compound; symmetry; method; result
HfTiV3Mo2; C2/m, No. 12; HSE12s; "unit cell volume 434.8 Å³; number of atoms in the cell 28"
TaCu3; Fm-3m, No. 225; HSE06; unit cell volume (Z = 4) 211.8 Å³
WFeSi; Cmcm, No. 63; r²SCAN; unit cell volume (Z = 8) 295.0 Å³
Ni5SiO4(BO3)2; Pnma, No. 62; r2SCAN+U; unit cell volume (Z = 4) 645.1 Å³
Ta5Mo3N8; Amm2, No. 38; MACE-MPA-0 (machine-learned potential); unit cell volume (Z = 2) 343.0 Å³
SrBrCl; Pnma, No. 62; GGA-PBE; "unit cell volume 339.4 Å³; number of atoms in the cell 12"
BaSrSn2Sb; Imm2; r2SCAN+rVV10; "unit cell volume 358.8 Å³; number of formula units Z 2"
ThNbN3; Pnma, No. 62; GGA-PBE; "unit cell volume 264.8 Å³; number of atoms in the cell 20"